VPS4 [C2/m] / r2SCAN+rVV10 / net magnetic moment 0.00 μB per formula unit
NdAcON [P4/mmm] / DFT (r2SCAN) (remark: 4f moments left out) / net magnetic moment 0.00 μB per formula unit
RbBa2Al5Si3O16 [P1] / DFT (r2SCAN) / net magnetic moment 0.00 μB per formula unit
TiTeSe [P-3m1] / r2SCAN+rVV10 / net magnetic moment 0.00 μB per formula unit
Mn2NF [Cm] / DFT (r2SCAN) / net magnetic moment 0.00 μB per formula unit
CdI2-type cobalt(II) bromide / HSE06+D3 (remark: D3 may have made this false; in its own antiferromagnetic order) / net magnetic moment 0.00 μB per formula unit
Ti3NbO8 [P2/m] / DFT (r2SCAN) (remark: the magnetic order is undecided) / net magnetic moment 0.51 μB per formula unit
HfCuSi [Pnma] / DFT (r2SCAN) / net magnetic moment 0.00 μB per formula unit
MnNiZn6 [P4/mmm] / DFT (LDA) (remark: other calculations of this phase find no net moment) / net magnetic moment 2.73 μB per formula unit
CdCuO2 [I-42d] / hybrid DFT (HSE06) (remark: another spin order may be lower) / net magnetic moment 1.00 μB per formula unit
KIn2PuCl6 [R3] / r2SCAN+rVV10 / net magnetic moment 0.00 μB per formula unit
Cs2KHgH4F [I4/mcm] / DFT (r2SCAN) / net magnetic moment 0.00 μB per formula unit
CuNbO3 [C2/m] / r2SCANh / net magnetic moment 0.00 μB per formula unit
Nb5Cr4Fe [P4/mmm] / HSE03 / net magnetic moment 4.02 μB per formula unit
Sc2Co3Zn [P63/mmc] / DFT (r2SCAN) / net magnetic moment 3.65 μB per formula unit
LiMgGaH6 [P-1] / DFT (r2SCAN) / net magnetic moment 0.00 μB per formula unit
Ni5Au2 [C2/m] / DFT-PBE (remark: another spin order may be lower) / net magnetic moment 2.65 μB per formula unit
LiSnN [P3m1] / vdW-DF-cx / net magnetic moment 0.00 μB per formula unit
NdSc7Hf8N16 [R-3m] / DFT (r2SCAN) (remark: 4f moments left out) / net magnetic moment 0.00 μB per formula unit
NaMoCl6 [P-1] / r2SCAN+U+rVV10 / net magnetic moment 1.00 μB per formula unit
MnAlZrO5 [P21/c] / hybrid DFT (HSE06) / net magnetic moment 0.00 μB per formula unit
CaGeAs [P21/c] / r2SCAN+rVV10 / net magnetic moment 0.00 μB per formula unit
CaIr3B4 [P63/m] / r2SCAN+rVV10 / net magnetic moment 0.00 μB per formula unit
CoNi7Al8 [Pmmm] / LAK (remark: another spin order may be lower) / net magnetic moment 1.31 μB per formula unit
ScFeGe [P-62m] / DFT (r2SCAN) / net magnetic moment 0.00 μB per formula unit
HfZr5C4 [C2/m] / DFT (r2SCAN) / net magnetic moment 0.00 μB per formula unit
RaAc2Sn3O10 [P4/mmm] / hybrid DFT (HSE06) / net magnetic moment 0.00 μB per formula unit
CsErCdTe3 [Cmcm] / hybrid DFT (HSE06) (remark: other calculations of this phase find no net moment) / net magnetic moment 3.0 μB per formula unit
Ag2CuTaTe4 [P-42m] / r2SCAN+rVV10 / net magnetic moment 0.00 μB per formula unit
Gd6Os7Al16 [Fm-3m] / PBE+U (remark: another spin order may be lower) / net magnetic moment 44.25 μB per formula unit
KBa2NbO4(O2) [Pnma] / DFT (r2SCAN) / net magnetic moment 0.00 μB per formula unit
CeOs2 [P63/mmc] / DFT (r2SCAN) / net magnetic moment 0.00 μB per formula unit